## Na3CrNp2S6 in C2/m
r2SCAN results
distance to the convex hull: 55 meV atom⁻¹
cohesive energy (E_coh): 4.42 eV/atom
D_calc: 4.91 g cm⁻³
heat of formation with spin-orbit effects included: -1.625 eV/atom

## La2CoSnO6 in C2/m
r2SCAN+U results
distance to the convex hull: 13 meV atom⁻¹
D_calc: 6.99 g cm⁻³
heat of formation with spin-orbit effects included: -2.773 eV/atom

## Ba2CaV2Si4O14 in P1
r2SCAN+U results
distance to the convex hull: 96 meV atom⁻¹
D_calc: 3.95 g cm⁻³

## CsNaO in P4/nmm
r2SCAN+rVV10 results
distance to the convex hull: 0.0 meV atom⁻¹
cohesive energy (E_coh): 2.88 eV/atom
D_calc: 4.65 g cm⁻³